## Ni-Au-In compound Ni<sub>2</sub>AuIn in P4/mmm, #123
PBEsol+DMFT results
Sommerfeld coefficient γ: 3.444 mJ/(mol K²)

## Rh2In2Sn, (10-10) film, about 8 Å thick (on the ordered crystal's own axes), with Ga for the outermost In
PBEsol+DMFT results
Sommerfeld coefficient γ: 6.940 mJ/(mol K²)

## Ru4IrCoSi2 in P-4m2
PBEsol+DMFT results
Sommerfeld coefficient γ: 31.376 mJ/(mol K²)

## vanadium iridium nickel silicide V<sub>2</sub>IrNi<sub>2</sub>Si<sub>4</sub> in P3m1, #156
PBEsol+DMFT results
Sommerfeld coefficient γ: 39.204 mJ/(mol K²)